DFT results

- double perovskite Pb2MgTeO6 (space group #148): r2SCAN ρ_calc 8.61 g cm⁻³, decomposition energy (negative if stable) 2 meV/atom, cohesive energy (E_coh) 4.28 eV per atom
- monoclinic CsK2P11 (space group #5): r2SCAN+rVV10 atomic volume 29.3 Å^3/atom
- tetragonal ordered In0.25Ga0.75As (space group #115): PBEsol atomic volume 24.0 Å^3/atom
- orthorhombic Lu2S3 (space group #62): r2SCAN ΔH_f -2.27 eV per atom
- orthorhombic Zr2AlSi2 (space group #71): r2SCAN atomic volume 17.2 Å^3/atom
- diopside (CaMgSi2O6): r2SCAN ΔH_f -3.19 eV per atom [measured: formation enthalpy -3200.6 kJ/mol (diopside, 298 K, assessed for consistency with phase equilibria)]
- hexagonal HfPtSi (space group #189): r2SCAN ρ_calc 13.82 g cm⁻³, decomposition energy (negative if stable) 59 meV/atom, cohesive energy (E_coh) 6.67 eV per atom, DOS at the Fermi level 0.32 per eV per atom
- B4 MgSe, (0001) in-plane biaxial strain of -2%: PBEsol atomic volume 25.6 Å^3/atom
- trigonal Na2U3F12 (space group #143): PBEsol, Reuss's bound at 300 K Reuss lower bound on the bulk modulus at T = 300 K from GGA-PBEsol 50.4 GPa
- cubic LaH3: r2SCAN calculated E_g (direct) 0.29 eV [measured: optical gap 1.87 eV]
- cubic Nb (space group #229): PBEsol elastic stiffness coefficient c44 17.45 GPa, Poisson's ratio (Hill) 0.423, polycrystalline longitudinal elastic wave velocity v_l 5.026 km s⁻¹, isotropic aggregate V_S 1.831 km s⁻¹, Debye temperature (elastic) 238.8 K [measured: C44 29.3 GPa (single crystal, 298 K), Poisson's ratio 0.4 (bcc, 298 K), longitudinal speed of sound 5.03 km/s (ultrasonic), transverse speed of sound 2.1 km/s (polycrystal, 293 K), Debye temperature 265 K (calorimetric, fit at T near theta/2)]
- orthorhombic TiNiSi: r2SCAN current spin polarization P (majority minus minority) 0.0 %, minimum plasma frequency over all directions 0.86 eV, maximum plasma frequency over all directions 1.22 eV, resistivity–MFP product 112.7 10⁻¹⁶ Ω m², ρλ along the best axis 81.8 10⁻¹⁶ Ω m², ρ × λ (worst-case axis) 144.0 10⁻¹⁶ Ω m²
- hexagonal CaMgSi (space group #189), non-spin-polarized: r2SCAN ΔH_f -0.49 eV per atom
- orthorhombic ordered InCl0.5I0.5 (space group #38), (001) in-plane biaxial strain of +3.6%: rVV10 strain energy per atom 9.424 meV/atom, average in-plane normal stress (+ tensile, − compressive) 1.149 GPa
- tetragonal Ba3CoFeO7 (space group #107): r2SCAN ρ_calc 6.39 g cm⁻³, decomposition energy (negative if stable) 80 meV/atom, cohesive energy (E_coh) 5.14 eV per atom, DOS at the Fermi level 0.13 per eV per atom
- rhombohedral La2PCl2 (space group #166): vdW-DF3-opt2 ΔH_f -2.15 eV per atom